DFT results

Q: What does r²SCAN give for α-PbO2-type germanium dioxide (GeO2) in Pbcn?
A: The vibrational contribution to the entropy at 50 K is 0.9 J/(mol K), the vibrational contribution to the entropy at 100 K is 5.7 J/(mol K), the vibrational contribution to the entropy at 200 K is 21.9 J/(mol K), the vibrational contribution to the entropy at 298 K is 39.3 J/(mol K), the vibrational contribution to the entropy at 600 K is 81.0 J/(mol K) and the vibrational contribution to the entropy at 1000 K is 116.4 J/(mol K).
When GeO2 (phase not stated) is measured, the standard entropy is 40 J/(mol K) (298 K).

Q: What does r²SCAN give for Pt$_{2}$Te in P6$_{3}$/mmc?
A: The vibrational contribution to the entropy at 50 K is 18.9 J/(mol K), the vibrational contribution to the entropy at 100 K is 51.9 J/(mol K), the vibrational contribution to the entropy at 200 K is 97.5 J/(mol K), the vibrational contribution to the entropy at 298 K is 126.3 J/(mol K), the vibrational contribution to the entropy at 600 K is 177.6 J/(mol K) and the vibrational contribution to the entropy at 1000 K is 215.7 J/(mol K).

Q: What does r²SCAN give for K$_{2}$VO$_{2}$(PO$_{4}$) in P2$_{1}$/c?
A: The vibrational contribution to the entropy at 50 K is 29 J/(mol K), the vibrational contribution to the entropy at 100 K is 79 J/(mol K), the vibrational contribution to the entropy at 200 K is 164 J/(mol K), the vibrational contribution to the entropy at 298 K is 229 J/(mol K), the vibrational contribution to the entropy at 600 K is 371 J/(mol K) and the vibrational contribution to the entropy at 1000 K is 489 J/(mol K).

Task: estimate the r²SCAN result for CdBeS$_{2}$ in P-4m2.
Answer: vibrational contribution to the entropy at 50 K 11.6 J/(mol K), vibrational contribution to the entropy at 100 K 32.0 J/(mol K), vibrational contribution to the entropy at 200 K 71.6 J/(mol K), vibrational contribution to the entropy at 298 K 102.8 J/(mol K), vibrational contribution to the entropy at 600 K 166.8 J/(mol K) and vibrational contribution to the entropy at 1000 K 216.4 J/(mol K)

Task: estimate the r²SCAN result for Sr3(BO3)P in P63/mmc.
Answer: vibrational contribution to the entropy at 50 K 17.6 J/(mol K), vibrational contribution to the entropy at 100 K 62.4 J/(mol K), vibrational contribution to the entropy at 200 K 142.4 J/(mol K), vibrational contribution to the entropy at 298 K 200.8 J/(mol K), vibrational contribution to the entropy at 600 K 319.2 J/(mol K) and vibrational contribution to the entropy at 1000 K 415.2 J/(mol K)

Task: estimate the r²SCAN result for Ba$_{3}$Mg$_{2}$Cu$_{2}$P$_{4}$ in P-3m1.
Answer: vibrational contribution to the entropy at 50 K 42 J/(mol K), vibrational contribution to the entropy at 100 K 129 J/(mol K), vibrational contribution to the entropy at 200 K 273 J/(mol K), vibrational contribution to the entropy at 298 K 372 J/(mol K), vibrational contribution to the entropy at 600 K 557 J/(mol K) and vibrational contribution to the entropy at 1000 K 695 J/(mol K)

Task: estimate the r²SCAN result for Ag$_{2}$GaAlO$_{4}$ in P-3m1.
Answer: vibrational contribution to the entropy at 50 K 12.0 J/(mol K), vibrational contribution to the entropy at 100 K 41.6 J/(mol K), vibrational contribution to the entropy at 200 K 104.0 J/(mol K), vibrational contribution to the entropy at 298 K 158.4 J/(mol K), vibrational contribution to the entropy at 600 K 278.4 J/(mol K) and vibrational contribution to the entropy at 1000 K 375.2 J/(mol K)

Task: estimate the r²SCAN result for RuB2-type osmium diboride (OsB2).
Answer: vibrational contribution to the entropy at 50 K 2.7 J/(mol K), vibrational contribution to the entropy at 100 K 11.1 J/(mol K), vibrational contribution to the entropy at 200 K 28.5 J/(mol K), vibrational contribution to the entropy at 298 K 45.0 J/(mol K), vibrational contribution to the entropy at 600 K 85.8 J/(mol K) and vibrational contribution to the entropy at 1000 K 120.9 J/(mol K)

Task: estimate the r²SCAN result for Ag$_{2}$MgGeS$_{4}$ in I-4.
Answer: vibrational contribution to the entropy at 50 K 48.8 J/(mol K), vibrational contribution to the entropy at 100 K 108.0 J/(mol K), vibrational contribution to the entropy at 200 K 203.2 J/(mol K), vibrational contribution to the entropy at 298 K 272.0 J/(mol K), vibrational contribution to the entropy at 600 K 404.0 J/(mol K) and vibrational contribution to the entropy at 1000 K 504.8 J/(mol K)

Q: What does r²SCAN+rVV10 give for IrTe$_{6}$I$_{3}$ in R-3c?
A: The vibrational contribution to the entropy at 50 K is 97 J/(mol K), the vibrational contribution to the entropy at 100 K is 214 J/(mol K), the vibrational contribution to the entropy at 200 K is 368 J/(mol K), the vibrational contribution to the entropy at 298 K is 464 J/(mol K), the vibrational contribution to the entropy at 600 K is 636 J/(mol K) and the vibrational contribution to the entropy at 1000 K is 763 J/(mol K).

Task: estimate the r²SCAN result for Ba3B2N4 in P212121.
Answer: vibrational contribution to the entropy at 50 K 33.3 J/(mol K), vibrational contribution to the entropy at 100 K 90.0 J/(mol K), vibrational contribution to the entropy at 200 K 179.1 J/(mol K), vibrational contribution to the entropy at 298 K 243.0 J/(mol K), vibrational contribution to the entropy at 600 K 371.7 J/(mol K) and vibrational contribution to the entropy at 1000 K 477.0 J/(mol K)

Q: What does r²SCAN give for CrV4S8 in P63/mmc?
A: The vibrational contribution to the entropy at 50 K is 10 J/(mol K), the vibrational contribution to the entropy at 100 K is 53 J/(mol K), the vibrational contribution to the entropy at 200 K is 172 J/(mol K), the vibrational contribution to the entropy at 298 K is 273 J/(mol K), the vibrational contribution to the entropy at 600 K is 480 J/(mol K) and the vibrational contribution to the entropy at 1000 K is 642 J/(mol K).

Task: estimate the r²SCAN result for γ-calcium sulfate (CaSO4) in P6$_{4}$22.
Answer: vibrational contribution to the entropy at 50 K 7.8 J/(mol K), vibrational contribution to the entropy at 100 K 30.0 J/(mol K), vibrational contribution to the entropy at 200 K 73.8 J/(mol K), vibrational contribution to the entropy at 298 K 109.2 J/(mol K), vibrational contribution to the entropy at 600 K 189.0 J/(mol K) and vibrational contribution to the entropy at 1000 K 258.0 J/(mol K)
Experimentally, it has a standard entropy of 25.9 cal/(mol K) (soluble β, 298 K).

Q: What does r²SCAN give for InAl$_{7}$N$_{8}$ in Cm?
A: The vibrational contribution to the entropy at 50 K is 5 J/(mol K), the vibrational contribution to the entropy at 100 K is 27 J/(mol K), the vibrational contribution to the entropy at 200 K is 101 J/(mol K), the vibrational contribution to the entropy at 298 K is 182 J/(mol K), the vibrational contribution to the entropy at 600 K is 397 J/(mol K) and the vibrational contribution to the entropy at 1000 K is 584 J/(mol K).

Q: What does r²SCAN+rVV10 give for Sr$_{3}$SnSe$_{4}$ in Pmm2?
A: The vibrational contribution to the entropy at 50 K is 51.2 J/(mol K), the vibrational contribution to the entropy at 100 K is 140.8 J/(mol K), the vibrational contribution to the entropy at 200 K is 263.2 J/(mol K), the vibrational contribution to the entropy at 298 K is 339.2 J/(mol K), the vibrational contribution to the entropy at 600 K is 476.8 J/(mol K) and the vibrational contribution to the entropy at 1000 K is 578.4 J/(mol K).

Task: estimate the r²SCAN result for ErCd in Pm-3m.
Answer: vibrational contribution to the entropy at 50 K 20.2 J/(mol K), vibrational contribution to the entropy at 100 K 46.8 J/(mol K), vibrational contribution to the entropy at 200 K 78.8 J/(mol K), vibrational contribution to the entropy at 298 K 98.4 J/(mol K), vibrational contribution to the entropy at 600 K 133.0 J/(mol K) and vibrational contribution to the entropy at 1000 K 158.4 J/(mol K)

Q: What does r²SCAN give for ZnGaON in Pmc2$_{1}$?
A: The vibrational contribution to the entropy at 50 K is 4.4 J/(mol K), the vibrational contribution to the entropy at 100 K is 18.8 J/(mol K), the vibrational contribution to the entropy at 200 K is 50.4 J/(mol K), the vibrational contribution to the entropy at 298 K is 77.2 J/(mol K), the vibrational contribution to the entropy at 600 K is 136.8 J/(mol K) and the vibrational contribution to the entropy at 1000 K is 185.2 J/(mol K).

Task: estimate the r²SCAN result for Cu$_{3}$VTe$_{2}$Se$_{2}$ in Cmm2.
Answer: vibrational contribution to the entropy at 50 K 39.2 J/(mol K), vibrational contribution to the entropy at 100 K 108.0 J/(mol K), vibrational contribution to the entropy at 200 K 216.0 J/(mol K), vibrational contribution to the entropy at 298 K 288.8 J/(mol K), vibrational contribution to the entropy at 600 K 424.0 J/(mol K) and vibrational contribution to the entropy at 1000 K 524.8 J/(mol K)

Q: What does r²SCAN+U give for Sc$_{4}$V$_{2}$O$_{9}$ in P-3c1?
A: The vibrational contribution to the entropy at 50 K is 8 J/(mol K), the vibrational contribution to the entropy at 100 K is 42 J/(mol K), the vibrational contribution to the entropy at 200 K is 150 J/(mol K), the vibrational contribution to the entropy at 298 K is 253 J/(mol K), the vibrational contribution to the entropy at 600 K is 478 J/(mol K) and the vibrational contribution to the entropy at 1000 K is 662 J/(mol K).

Task: estimate the r²SCAN result for MgB$_{4}$ (magnesium tetraboride) in Pnma.
Answer: vibrational contribution to the entropy at 50 K 1.0 J/(mol K), vibrational contribution to the entropy at 100 K 7.5 J/(mol K), vibrational contribution to the entropy at 200 K 27.0 J/(mol K), vibrational contribution to the entropy at 298 K 49.5 J/(mol K), vibrational contribution to the entropy at 600 K 110.5 J/(mol K) and vibrational contribution to the entropy at 1000 K 167.0 J/(mol K)
Experimentally, MgB4 (Pnma) has a standard entropy of 51.923 J/(mol K) (powder, 298.15 K, low-temperature calorimetry).

Task: estimate the r²SCAN result for NZP-type cesium zirconium phosphate (CsZr2(PO4)3).
Answer: vibrational contribution to the entropy at 50 K 32 J/(mol K), vibrational contribution to the entropy at 100 K 99 J/(mol K), vibrational contribution to the entropy at 200 K 229 J/(mol K), vibrational contribution to the entropy at 298 K 337 J/(mol K), vibrational contribution to the entropy at 600 K 580 J/(mol K) and vibrational contribution to the entropy at 1000 K 788 J/(mol K)

Q: What does r²SCAN give for L21 Pd$_{2}$MnAl?
A: The vibrational contribution to the entropy at 50 K is 13.6 J/(mol K), the vibrational contribution to the entropy at 100 K is 44.8 J/(mol K), the vibrational contribution to the entropy at 200 K is 97.6 J/(mol K), the vibrational contribution to the entropy at 298 K is 134.0 J/(mol K), the vibrational contribution to the entropy at 600 K is 201.2 J/(mol K) and the vibrational contribution to the entropy at 1000 K is 252.0 J/(mol K).

Q: What does r²SCAN give for Cs$_{2}$AgPbF$_{6}$ in Fm-3m?
A: The vibrational contribution to the entropy at 50 K is 71 J/(mol K), the vibrational contribution to the entropy at 100 K is 173 J/(mol K), the vibrational contribution to the entropy at 200 K is 316 J/(mol K), the vibrational contribution to the entropy at 298 K is 408 J/(mol K), the vibrational contribution to the entropy at 600 K is 578 J/(mol K) and the vibrational contribution to the entropy at 1000 K is 705 J/(mol K).

Q: What does r²SCAN+rVV10 give for Pt$_{2}$IrO$_{6}$ in C2/m?
A: The vibrational contribution to the entropy at 50 K is 12.6 J/(mol K), the vibrational contribution to the entropy at 100 K is 37.8 J/(mol K), the vibrational contribution to the entropy at 200 K is 93.6 J/(mol K), the vibrational contribution to the entropy at 298 K is 148.5 J/(mol K), the vibrational contribution to the entropy at 600 K is 277.2 J/(mol K) and the vibrational contribution to the entropy at 1000 K is 385.2 J/(mol K).